DFT results

YCu₂GaAl in P4/nmm, tetragonal
functional: r2SCAN meta-GGA
Ga 4p PDOS per atom integrated over occupied states: 2.7
band center ε_4p − E_F of occupied Ga states: -2.56 eV
Al 3p PDOS per atom integrated over occupied states: 2.5
band center ε_3p − E_F of occupied Al states: -3.02 eV

BaPt₂Sn₂ in C2/m, monoclinic
functional: r2SCAN meta-GGA
Ba 5p PDOS per atom integrated over occupied states: 6.0
band center ε_5p − E_F of occupied Ba states: -13.73 eV
Pt 5d PDOS per atom integrated over occupied states: 9.2
band center ε_5d − E_F of occupied Pt states: -3.25 eV
Sn 5s PDOS per atom integrated over occupied states: 1.6
band center ε_5s − E_F of occupied Sn states: -7.50 eV

Ba₂La₂NiTe₂O₁₂ in R3̄, rhombohedral
functional: r2SCAN+U
Ni 3d PDOS per atom integrated over occupied states: 8.2
barycentre of the filled part of the Ni 3d band referenced to the valence band edge E_v: -2.44 eV
Te 5s PDOS per atom integrated over occupied states: 0.7
barycentre of the filled part of the Te 5s band referenced to the valence band edge E_v: -8.78 eV
Te 5p PDOS per atom integrated over occupied states: 1.2
barycentre of the filled part of the Te 5p band referenced to the valence band edge E_v: -4.87 eV

LaYRh₂B₂N₂ in P4mm, tetragonal
functional: r2SCAN meta-GGA
La 5d PDOS per atom integrated over occupied states: 1.6
band center ε_5d − E_F of occupied La states: -3.75 eV
La 4f PDOS per atom integrated over occupied states: 0.2
band center ε_4f − E_F of occupied La states: -2.91 eV
Y 4d PDOS per atom integrated over occupied states: 1.5
band center ε_4d − E_F of occupied Y states: -3.50 eV